First-principles data

At the PBEsol level, Ga₅CoTb [P4/mmm] shows a unit cell volume of 116.5 Å³ and a number of formula units Z of 1. At the HSE06 level, Tl2MnSnTe4 [I-42m] (remark: not the ground state) shows a cell volume of 534.7 Å³ and a number of formula units Z of 2.